DFT results

| crystal | symmetry | functional | result |
|---|---|---|---|
| CoPt2W | Cmcm, #63 | PBEsol | cell volume 221.6 Å³; number of atoms in the cell 16 |
| 4H-CSi | P63mc, #186 | RPBE | cell volume (8 atoms) 85.30 Å³ |
| Al2Ga2InSb5 | I-4m2, #119 | LDA | cell volume (20 atoms) 590.9 Å³ |
| IrRhTiZn | F-43m, #216 | r2SCAN | cell volume 223.9 Å³; number of formula units Z 4 |
| AuF6Li | P21/c, #14 | r2SCAN | cell volume (Z = 2) 201.8 Å³ |
| cubic Laves phase HoIr2 | - | PET-OMat (a learned potential that was trained on PBE), at its own relaxed structure and not DFT's | cell volume (24 atoms) 432.0 Å³ |
| IrMgZn | I4mm, #107 | SCAN+rVV10 | cell volume 85.46 Å³; number of formula units Z 2; volume per atom 14.24 Å³ |
| Ca2SiTe4 | I-42m, #121 | PET-MAD-S 1.6 (machine-learned potential) | cell volume (14 atoms) 584.7 Å³; volume per atom 41.77 Å³ |
| HfTiO4 | Pmn21 | PBE | cell volume (12 atoms) 140.1 Å³ |
| NbMoV4 | I-4m2 | PET-OMat-S (machine-learned potential) | cell volume 178.0 Å³; number of formula units Z 2 |
| Cl3Sn | R3, #146 | r²SCAN+rVV10 | cell volume (hexagonal axes) 683.8 Å³; number of formula units Z 6 |
| Ba3Lu4O9 | R32 | SevenNet-0 (machine-learned potential) | cell volume (hexagonal axes) 786.8 Å³; number of atoms in the cell 48 |